Formula & Theory & Remark & Result & experiment \\
\hline
AlGaN$_{2}$(0001) covered by PtGe & r2SCAN with HSE06 band edges & this method failed its lab check & Schottky barrier to the conduction band 2.24 eV; Schottky barrier to the valence band 1.94 eV & - \\
tetragonal TiAl$_{3}$(101) on top of cubic BaSe(100) & r2SCAN+rVV10 with HSE06 band edges & this method failed a lab check: a barrier's change between two metals on one substrate & Schottky barrier to the conduction band 0.310 eV; Schottky barrier to the valence band 2.36 eV & - \\
CoSi2 on AlGaN2(000-1) & r2SCAN with HSE06 band edges & this method failed its lab check & Schottky barrier to the conduction band 0.33 eV; Schottky barrier to the valence band 3.86 eV & - \\
Ga$_{2}$AsP/a-TaO$_{1.82}$N$_{0.45}$ interface & r2SCAN with hybrid band edges & a learned potential made the glass; this method failed its lab check & electron injection barrier 0.449 eV; hole injection barrier 1.912 eV & - \\
4H-SiC/a-Nb$_{0.6}$Hf$_{0.4}$O$_{1.4}$N$_{0.6}$ interface & r2SCAN with hybrid band edges & a learned potential made the glass; this method failed a lab check: barrier for electrons & electron injection barrier -0.657 eV & - \\
CdS(000$\bar{1}$) covered by Ni$_{2}$Si & r2SCAN with HSE06 band edges & this method failed a lab check: a barrier's change between two contacts on one III–V crystal; this method failed a lab check: a barrier's change between two nitrides or other such compounds on Si or Ge & Schottky barrier to the conduction band 0.57 eV; Schottky barrier to the valence band 1.60 eV & - \\
6H-SiC(000$\bar{1}$) covered by YRh$_{2}$ & r2SCAN with HSE06 band edges & this method failed its lab check & Schottky barrier to the conduction band 1.11 eV; Schottky barrier to the valence band 1.80 eV & - \\
α-Ga$_{2}$O$_{3}$(0001) covered by TaGe$_{2}$ & r2SCAN with HSE06 band edges & this method failed its lab check & Schottky barrier to the conduction band 1.02 eV; Schottky barrier to the valence band 3.60 eV & - \\
cubic RhSi(110) on top of δ-ZnCl$_{2}$(010) & r2SCAN+rVV10 with HSE06 band edges & this method failed a lab check: a barrier's change between two metals on one substrate & Schottky barrier to the conduction band 2.45 eV; Schottky barrier to the valence band 3.11 eV & - \\
AlN(000$\bar{1}$) covered by Rh$_{2}$Ge & r2SCAN with HSE06 band edges & this method failed its lab check & Schottky barrier to the conduction band 3.30 eV; Schottky barrier to the valence band 2.31 eV & - \\
H-terminated diamond(111) covered by NiAl & r2SCAN with HSE06 band edges & this method failed its lab check & Schottky barrier to the conduction band 4.78 eV; Schottky barrier to the valence band 0.52 eV & - \\
Au on β-Ga2O3(001) & r2SCAN with HSE06 band edges & this method failed its lab check & Schottky barrier to the conduction band 1.45 eV; Schottky barrier to the valence band 2.73 eV & Au on Ga2O3 (β): Schottky barrier for electrons 1.98 eV (C-V) \\
monolayer α-In$_{2}$Se$_{3}$ (tetrahedral In down) in contact with Cu(111) & r2SCAN+rVV10 with HSE06 band edges & this method failed a lab check: a barrier's change between two contacts, against spectra & Schottky barrier to the conduction band 0.289 eV; Schottky barrier to the valence band 1.248 eV & - \\
6H-SiC(000$\bar{1}$) covered by PdZn & r2SCAN with HSE06 band edges & this method failed its lab check & Schottky barrier to the conduction band 0.93 eV; Schottky barrier to the valence band 1.98 eV & - \\
antiperovskite Ti$_{3}$InN(110) on top of rhombohedral LaSb$_{5}$O$_{12}$(10$\bar{1}$4) & r2SCAN+rVV10 with HSE06 band edges & this method failed a lab check: a barrier's change between two metals on one substrate & Schottky barrier to the conduction band 1.59 eV; Schottky barrier to the valence band 3.12 eV & - \\
C15 NdPt$_{2}$(111) on top of trigonal ZrSe$_{2}$(0001) & r2SCAN+rVV10 with HSE06 band edges & this method failed a lab check: a barrier's change between two metals on one substrate; 4f levels left out & Schottky barrier to the conduction band 0.155 eV; Schottky barrier to the valence band 0.690 eV & - \\
SiGe(110) covered by ZrCr$_{2}$ & r2SCAN with HSE06 band edges & this method failed its lab check & Schottky barrier to the conduction band 0.56 eV; Schottky barrier to the valence band 0.47 eV & - \\
Si/a-Sc$_{0.8}$Al$_{0.2}$O$_{1.5}$ interface & r2SCAN with hybrid band edges & a learned potential made the glass; this method failed its lab check & electron injection barrier 1.473 eV; hole injection barrier 3.447 eV & - \\
tetragonal TiAlN$_{2}$(001) [rock salt (100)] on top of cubic ZnS(110) & r2SCAN+rVV10 with HSE06 band edges & this method failed a lab check: a barrier's change between two metals on one substrate & Schottky barrier to the conduction band 0.72 eV; Schottky barrier to the valence band 2.69 eV & - \\
δ-Ni$_{2}$Si(100) on top of monoclinic HfZrO$_{4}$(001) [ferroelectric hafnia (100)] & r2SCAN+rVV10 with HSE06 band edges & this method failed a lab check: a barrier's change between two metals on one substrate & Schottky barrier to the conduction band 1.90 eV; Schottky barrier to the valence band 3.82 eV & - \\
hexagonal Zn(0001) on top of cubic CdTe(110) & r2SCAN+rVV10 with HSE06 band edges & this method failed a lab check: a barrier's change between two metals on one substrate & Schottky barrier to the conduction band 0.343 eV; Schottky barrier to the valence band 0.948 eV & - \\
marcasite-type CuSe$_{2}$(101) on top of tetragonal CdZnTe$_{2}$(001) [zincblende (100)] & r2SCAN+rVV10 with HSE06 band edges & this method failed a lab check: a barrier's change between two metals on one substrate & Schottky barrier to the conduction band 1.47 eV; Schottky barrier to the valence band 0.06 eV & - \\
Pd(001) deposited on delafossite-structured CuAlO$_{2}$(01$\bar{1}$2) & r2SCAN+rVV10 with HSE06 band edges & - & Schottky barrier to the conduction band 2.05 eV & - \\
monoclinic Ni$_{3}$Sn$_{4}$(001) on top of rhombohedral In$_{6}$WO$_{12}$(11$\bar{2}$0) & r2SCAN+rVV10 with HSE06 band edges & this method failed a lab check: a barrier's change between two metals on one substrate & Schottky barrier to the conduction band 0.670 eV; Schottky barrier to the valence band 3.05 eV & - \\